Calculated properties

| compound | space group | case | theory | result | expt. |
|---|---|---|---|---|---|
| Pt2AuPb4 | R-3m | - | r2SCAN, harmonic | lattice vibrational entropy (r2SCAN, T = 298 K) 361.9 J/(mol K); highest Γ-point phonon frequency without LO-TO splitting (r2SCAN) 136 cm⁻¹; phonon ω_min (r2SCAN, negative if imaginary, else 0) 0 cm⁻¹; softest optical mode frequency at the Γ point (r2SCAN, negative for an unstable mode) 38 cm⁻¹; ⟨ω_ph⟩ (r2SCAN) 78 cm⁻¹; phonon zero-point energy computed with the r2SCAN functional 14.6 meV/atom | - |
| MgIn4SnSe8 | R3m | - | r2SCAN+rVV10 | lattice vibrational entropy at 50 K 98 J/(mol K); lattice vibrational entropy at 100 K 241 J/(mol K); lattice vibrational entropy at 200 K 447 J/(mol K); lattice vibrational entropy at 298 K 578 J/(mol K); lattice vibrational entropy at 600 K 818 J/(mol K); lattice vibrational entropy at 1000 K 994 J/(mol K) | - |
| PdPtZn | Cm | - | r2SCAN | E above hull 16 meV/atom; cohesive energy of the solid 4.20 eV per atom; DOS at the Fermi level 0.40 per eV per atom; bare Sommerfeld coefficient 2.85 mJ/(mol K²); crystal density 14.07 g/cm³; E_form (SOC) -0.434 eV per atom | - |
| HfSi2O6 | C2/c | - | r2SCAN | constant-volume heat capacity (Cv, 50 K) 19.8 J/(mol K); constant-volume heat capacity (Cv, 100 K) 53.1 J/(mol K); constant-volume heat capacity (Cv, 200 K) 108.0 J/(mol K); constant-volume heat capacity (Cv, 298 K) 144.0 J/(mol K); constant-volume heat capacity (Cv, 600 K) 193.5 J/(mol K); constant-volume heat capacity (Cv, 1000 K) 211.5 J/(mol K) | - |
| MgIn3Ga3 | R-3 | - | r2SCAN | E above hull 107 meV/atom; cohesive energy of the solid 2.45 eV per atom; DOS at the Fermi level 0.38 per eV per atom; bare Sommerfeld coefficient 6.30 mJ/(mol K²); crystal density 6.32 g/cm³ | - |
| In4GeSb2Te | I-42m | - | r2SCAN+rVV10, harmonic | r²SCAN maximum phonon frequency ω_max 236 cm⁻¹; lattice vibrational entropy (r2SCAN, T = 298 K) 348.0 J/(mol K); phonon ω_min (r2SCAN, negative if imaginary, else 0) 0 cm⁻¹; RMS displacement of Te along one axis at 0 K (r2SCAN) 0.041 Å; mean vibration frequency of tellurium atoms with the r²SCAN meta-GGA 101 cm⁻¹; tellurium mean force constant ⟨F⟩ calculated with r2SCAN 87 N/m | - |
| Ba3Al2TiB2O10F2 | Amm2 | - | a learned potential, harmonic, at constant volume, without any electrons' part, on a structure that the potential relaxed and DFT didn't | harmonic phonon heat capacity at 298 K calculated with a machine-learned potential 356 J/(mol K) | - |
| La2Pd5Zn4 | Fmmm | - | r2SCAN | E above hull 40 meV/atom; cohesive energy of the solid 3.79 eV per atom; DOS at the Fermi level 0.41 per eV per atom; bare Sommerfeld coefficient 10.8 mJ/(mol K²); crystal density 8.52 g/cm³ | - |
| RbSn3As3 | Pnma | - | r2SCAN+rVV10, harmonic | first phonon band gap edge ratio from r2SCAN (upper/lower, 1 when there is no gap) 1.1; phonon zero-point energy computed with the r2SCAN functional 23.4 meV/atom; lattice vibrational entropy (r2SCAN, T = 298 K) 293.3 J/(mol K) | - |
| Rh2CdCu3 | Cmmm | at the lattice parameters of Rh2CdZn3 | PBEsol+DMFT | electronic heat capacity coefficient 24.756 mJ/(mol K²) | - |
| Pd5Si | C2/m | - | r2SCAN | E above hull 9 meV/atom; cohesive energy of the solid 4.60 eV per atom; DOS at the Fermi level 0.47 per eV per atom; bare Sommerfeld coefficient 6.72 mJ/(mol K²); crystal density 10.65 g/cm³ | Pd5Si (monoclinic, P21): density = 10.76 g/cm³ (calculated from X-ray cell) |
| Sr2CaAu4Ga3 | P-4m2 | - | r2SCAN | E above hull 73 meV/atom; cohesive energy of the solid 3.45 eV per atom; DOS at the Fermi level 0.48 per eV per atom; bare Sommerfeld coefficient 11.3 mJ/(mol K²); crystal density 8.68 g/cm³; E_form (SOC) -0.670 eV per atom | - |
| NiCo4Ge2 | R-3m | -0.75% biaxial strain in the (0001) plane | PBEsol+DMFT | electronic heat capacity coefficient 34.636 mJ/(mol K²) | - |
| CuFeO(PO4) | Pnma | - | r2SCAN+U | constant-volume heat capacity (Cv, 50 K) 17.6 J/(mol K); constant-volume heat capacity (Cv, 100 K) 54.4 J/(mol K); constant-volume heat capacity (Cv, 200 K) 107.2 J/(mol K); constant-volume heat capacity (Cv, 298 K) 137.6 J/(mol K); constant-volume heat capacity (Cv, 600 K) 176.8 J/(mol K); constant-volume heat capacity (Cv, 1000 K) 190.4 J/(mol K) | - |
| PbV2O6 | C2/m | - | r2SCAN+rVV10 | constant-volume heat capacity (Cv, 50 K) 38.7 J/(mol K); constant-volume heat capacity (Cv, 100 K) 81.0 J/(mol K); constant-volume heat capacity (Cv, 200 K) 136.8 J/(mol K); constant-volume heat capacity (Cv, 298 K) 167.4 J/(mol K); constant-volume heat capacity (Cv, 600 K) 204.3 J/(mol K); constant-volume heat capacity (Cv, 1000 K) 216.9 J/(mol K) | - |
| Ca2AgGa7 | P4mm | - | r2SCAN | E above hull 3 meV/atom; cohesive energy of the solid 3.10 eV per atom; DOS at the Fermi level 0.22 per eV per atom; bare Sommerfeld coefficient 5.1 mJ/(mol K²); crystal density 5.67 g/cm³ | - |
| LuScTi4Co6 | I4/mmm | - | PBEsol+DMFT | electronic heat capacity coefficient 53.33 mJ/(mol K²) | - |
| Rh4InSn6 | I-42m | - | r2SCAN | E above hull 50 meV/atom; cohesive energy of the solid 4.37 eV per atom; DOS at the Fermi level 0.37 per eV per atom; bare Sommerfeld coefficient 9.6 mJ/(mol K²); crystal density 8.89 g/cm³; E_form (SOC) -0.389 eV per atom | - |
| ScPtPdIn | F-43m | - | PBEsol+DMFT | electronic heat capacity coefficient 4.452 mJ/(mol K²) | - |
| pyrite-type GeN2 | Pa-3 | - | r2SCAN | constant-volume heat capacity (Cv, 50 K) 1.8 J/(mol K); constant-volume heat capacity (Cv, 100 K) 10.5 J/(mol K); constant-volume heat capacity (Cv, 200 K) 29.7 J/(mol K); constant-volume heat capacity (Cv, 298 K) 44.4 J/(mol K); constant-volume heat capacity (Cv, 600 K) 64.2 J/(mol K); constant-volume heat capacity (Cv, 1000 K) 70.5 J/(mol K) | - |
| A15 Mo3Pt | Pm-3n | - | r2SCAN | orientation-averaged linear thermal expansion coefficient α_L(300 K) 7.193 ppm/K; overall Grueneisen parameter (T = 300 K) 2.361; isobaric heat capacity at 300 K 98.80 J/(mol K); entropy S at T = 298.15 K 140.08 J/(mol K) | - |
| VS2 | P-6m2 | at the lattice parameters of MoS2 | PBEsol+DMFT | electronic heat capacity coefficient 11.811 mJ/(mol K²) | - |
| LaRh2Bi | Pnma | - | r2SCAN | E above hull 98 meV/atom; cohesive energy of the solid 4.86 eV per atom; DOS at the Fermi level 0.80 per eV per atom; bare Sommerfeld coefficient 7.56 mJ/(mol K²); crystal density 10.62 g/cm³; E_form (SOC) -0.557 eV per atom | - |
| Pa2SbN2 | I4/mmm | - | r2SCAN | E above hull 0.0 meV/atom; cohesive energy of the solid 6.70 eV per atom; DOS at the Fermi level 0.21 per eV per atom; bare Sommerfeld coefficient 2.50 mJ/(mol K²); crystal density 10.68 g/cm³; E_form (SOC) -1.750 eV per atom | - |
| Ag4AuF | P4/mmm | - | r2SCAN | E above hull 28 meV/atom; cohesive energy of the solid 3.06 eV per atom; DOS at the Fermi level 0.20 per eV per atom; bare Sommerfeld coefficient 2.88 mJ/(mol K²); crystal density 11.24 g/cm³; E_form (SOC) -0.426 eV per atom | - |
| Ca2AgF6 | P-1 | - | r2SCAN | lattice vibrational entropy at 50 K 14.4 J/(mol K); lattice vibrational entropy at 100 K 58.5 J/(mol K); lattice vibrational entropy at 200 K 153.9 J/(mol K); lattice vibrational entropy at 298 K 227.7 J/(mol K); lattice vibrational entropy at 600 K 374.4 J/(mol K); lattice vibrational entropy at 1000 K 486.9 J/(mol K) | - |
| La2Fe2O3S2 | I4/mmm | - | r2SCAN | constant-volume heat capacity (Cv, 50 K) 46.8 J/(mol K); constant-volume heat capacity (Cv, 100 K) 111.6 J/(mol K); constant-volume heat capacity (Cv, 200 K) 173.7 J/(mol K); constant-volume heat capacity (Cv, 298 K) 198.0 J/(mol K); constant-volume heat capacity (Cv, 600 K) 216.9 J/(mol K); constant-volume heat capacity (Cv, 1000 K) 221.4 J/(mol K) | - |
| ZrNi5As | P4/mmm | - | PBEsol+DMFT | electronic heat capacity coefficient 11.928 mJ/(mol K²) | - |
| Ba8Au2S | C2/m | - | r2SCAN | E above hull 72 meV/atom; cohesive energy of the solid 3.06 eV per atom; DOS at the Fermi level 0.70 per eV per atom; bare Sommerfeld coefficient 18.1 mJ/(mol K²); crystal density 4.49 g/cm³; E_form (SOC) -0.682 eV per atom | - |
| CaLa4Au5 | P4/mmm | - | r2SCAN | E above hull 60 meV/atom; cohesive energy of the solid 4.32 eV per atom; DOS at the Fermi level 0.73 per eV per atom; bare Sommerfeld coefficient 17.1 mJ/(mol K²); crystal density 9.99 g/cm³; E_form (SOC) -0.849 eV per atom | - |
| La3In5S12 | Ia-3d | - | r2SCAN+rVV10 | lattice vibrational entropy at 50 K 80 J/(mol K); lattice vibrational entropy at 100 K 230 J/(mol K); lattice vibrational entropy at 200 K 482 J/(mol K); lattice vibrational entropy at 298 K 660 J/(mol K); lattice vibrational entropy at 600 K 992 J/(mol K); lattice vibrational entropy at 1000 K 1244 J/(mol K) | - |
| YPt2GaSi | P4/nmm | - | r2SCAN | E above hull 0.0 meV/atom; cohesive energy of the solid 5.74 eV per atom; DOS at the Fermi level 0.47 per eV per atom; bare Sommerfeld coefficient 5.50 mJ/(mol K²); crystal density 10.83 g/cm³; E_form (SOC) -1.127 eV per atom | - |